DFT results

Ba3Pt7Ga2 (C2/m), (100) surface, 9.2 Å film
functional: SOGGA
work function: 3.38 eV

monoclinic Sc₃Au₂Ga₄ (C2/m), (31-3) slab, Sc₃Au₂Ga₄ termination above Sc₃Au₂Ga₄
functional: r2SCAN
work function: 4.45 eV